First-principles data

Ba2CsI8Np in P2/m by r2SCAN+U → site-projected magnetic moment of Np 3.87 Bohr magnetons
Cs2F6LiW in Pmmn by r2SCAN+U → site-projected magnetic moment of W 1.48 Bohr magnetons